{"formula": "Sr2ZrO4", "sg": "Pbam", "xc": "r2SCAN meta-GGA", "remark": "without LO-TO splitting", "highest optical phonon frequency at Γ [1/cm]": 631}
{"formula": "UBa₂S₆", "sg": "P4₂/nmc, No. 137", "xc": "r2SCAN+rVV10", "remark": "without LO-TO splitting", "highest optical phonon frequency at Γ [1/cm]": 508}
{"formula": "Ti₂N₂O", "sg": "I4/mmm, No. 139", "case": "at the lattice parameters of Hf₂N₂O", "xc": "DFT (PBEsol)", "remark": "without LO-TO splitting", "highest optical phonon frequency at Γ [1/cm]": 495}
{"formula": "Co₂YP₂", "sg": "I4/mmm, No. 139", "xc": "DFT (PBEsol)", "remark": "without LO-TO splitting", "highest optical phonon frequency at Γ [1/cm]": 397}
{"formula": "AgPdSc", "sg": "Cmcm, No. 63", "case": "[010], [100] shear strain component = +1.5%", "xc": "r2SCAN meta-GGA", "remark": "without LO-TO splitting", "highest optical phonon frequency at Γ [1/cm]": 240}
{"formula": "SnRh₂Ba", "sg": "R3̄m, No. 166", "xc": "HSE06 hybrid DFT", "remark": "without LO-TO splitting", "highest optical phonon frequency at Γ [1/cm]": 206}
{"formula": "YAcNa₂S₄", "sg": "P2/m, No. 10", "case": "under an applied pressure of 3 GPa", "xc": "HSE06 hybrid DFT", "remark": "without LO-TO splitting", "highest optical phonon frequency at Γ [1/cm]": 290}
{"formula": "InPt₇", "sg": "Fm3̄m, No. 225", "xc": "MACE-MPA-0 (machine-learned potential)", "remark": "without LO-TO splitting", "highest optical phonon frequency at Γ [1/cm]": 184}